Calculated properties

Q: What does r2SCAN give for CuIrF6 (P-1)?
A: The nearest neighbours (Cu–F) is 1.91 Å and the nearest neighbours (Ir–F) is 1.92 Å.

Task: estimate the HSE06 result for a La_Hf-La_Hf pair in monoclinic hafnium oxide (remark: the host may rearrange around La_Hf–La_Hf(+1); a lower state of La_Hf–La_Hf(+1) may be missing; shallow levels aren't counted).
Answer: highest stable charge 1 e